With DFT (r2SCAN), we obtain for triclinic KCaZr₂F₁₁ [P-1] a ΔEf of -4.0 eV per atom. Calculations on orthorhombic YZr₄Si₃ [Ama2] (no spin) with DFT (r2SCAN) yield a ΔEf of -0.8 eV per atom.